Simulation summary

According to r2SCAN meta-GGA, chalcopyrite BeGeP<sub>2</sub> has a D<sub>calc</sub> of 3.41 g/cm^3, a signed distance to the hull of all other phases (positive above) of -41 meV atom⁻¹ and a cohesive energy of 3.95 eV/atom.

At the r2SCAN+rVV10 level, a-As<sub>28</sub>Ga<sub>12</sub>Ge<sub>11</sub>Se<sub>49</sub> (remark: a learned potential made the glass) shows a material density of 4.655 g/cm^3, an E of 26.828 GPa, a ⟨CN⟩ of 2.860, an average bond length of 2.432 Å and a formation energy E<sub>f</sub> of -0.214 eV/atom.

At the r2SCAN+rVV10 level, amorphous Sn49Zn26In25 oxide (remark: a learned potential made the glass) shows a material density of 6.44 g/cm^3.

According to r2SCAN meta-GGA, B<sub>14</sub>Fe<sub>71</sub>W<sub>15</sub> metallic glass (remark: a learned potential made the glass) has a material density of 9.82 g/cm^3.

At the r2SCAN meta-GGA level, TiW<sub>7</sub> in P4/mmm shows a D<sub>calc</sub> of 17.50 g/cm^3, a signed distance to the hull of all other phases (positive above) of 0 meV atom⁻¹, a cohesive energy of 7.62 eV/atom and a DOS at the Fermi level of 0.35 per eV per atom.

At the r2SCAN+rVV10 level, InAl<sub>2</sub>BiSb<sub>2</sub> in P3m1 shows a D<sub>calc</sub> of 5.40 g/cm^3, a signed distance to the hull of all other phases (positive above) of 43 meV atom⁻¹ and a cohesive energy of 3.17 eV/atom.

At the r2SCAN meta-GGA level, HoCuAsO in P4/nmm shows a D<sub>calc</sub> of 8.27 g/cm^3, a signed distance to the hull of all other phases (positive above) of 22 meV atom⁻¹ and a DOS at the Fermi level of 0.42 per eV per atom.

According to r2SCAN+rVV10, Si<sub>2</sub>CO<sub>2</sub> in Pnma has a D<sub>calc</sub> of 2.96 g/cm^3, a signed distance to the hull of all other phases (positive above) of 76 meV atom⁻¹ and a cohesive energy of 6.49 eV/atom.

At the r2SCAN meta-GGA level, AcNiC<sub>2</sub> in P4<sub>1</sub> shows a D<sub>calc</sub> of 8.63 g/cm^3, a signed distance to the hull of all other phases (positive above) of 36 meV atom⁻¹, a cohesive energy of 6.05 eV/atom and a DOS at the Fermi level of 0.45 per eV per atom.

At the DFT (PBEsol) level, LaY<sub>2</sub>Ga in Pmm2 shows a D<sub>calc</sub> of 5.856 g/cm^3, an average nearest-neighbor distance of 3.160 Å, a cell parameter a of 3.586 Å, a length of lattice vector b of 4.125 Å, a cell length c of 7.407 Å and a Ga-site bond length averaged over the 12 nearest neighbours of 3.310 Å.

At the r2SCAN meta-GGA level, In<sub>4</sub>GeO<sub>8</sub> in C2/m shows a D<sub>calc</sub> of 6.354 g/cm^3, an average nearest-neighbor distance of 2.002 Å, a cell parameter a of 12.96 Å, a length of lattice vector b of 3.234 Å, a cell length c of 10.18 Å and a β (conventional cell) of 126.1 deg.

At the r2SCAN meta-GGA level, Tm<sub>2</sub>Cu<sub>2</sub>Hg in P4/mbm shows a D<sub>calc</sub> of 11.28 g/cm^3, a signed distance to the hull of all other phases (positive above) of 14 meV atom⁻¹ and a DOS at the Fermi level of 0.74 per eV per atom.